* ZnVF6 (P312): r²SCAN (remark: doubtful: the run may have ended in a false, metastable or unconverged electronic or spin state) frequency of the lowest Γ-point optical mode (negative values denote imaginary frequencies) -1003 cm⁻¹
* TiMoGeC₃ (P3m1), +1.6% isotropic strain within the (0001) plane: PBEsol frequency of the lowest Γ-point optical mode (negative values denote imaginary frequencies) 61.37 cm⁻¹